Simulation summary

| compound | space group | system | theory | remark | average band velocity magnitude at E_F [10⁵ m/s] |
|---|---|---|---|---|---|
| Ti | No. 191 | - | rMS-RPBEl | - | 2.103 |
| RbSi | No. 156 | - | r2SCAN+D3(BJ) | doubtful | 3.245 |
| AuCu3-type UAl₃ | - | - | DFT (LDA) | not the ground state; doubtful | 2.022 |
| Pt3Pd | Pm-3m | - | optB86b-vdW | doubtful | 2.829 |
| IrRh | Pmmn | - | r2SCAN+rVV10 | doubtful | 4.950 |
| CuRh2Pt | I4/mmm | - | OFR2 | - | 2.732 |
| AgCu | No. 129 | - | DFT (LDA) | doubtful | 9.919 |
| SrAgLaIn | No. 99 | on the lattice of SrMgLaIn | SCAN+rVV10 | doubtful | 3.414 |
| TaPdGe | No. 187 | - | DFT (LDA) | doubtful | 3.123 |
| BaNi | No. 194 | - | DFT (LDA) | doubtful | 2.286 |
| WMoPt₂ | No. 123 | on the lattice of WMoRh2 | DFT-HSE06 | doubtful | 5.687 |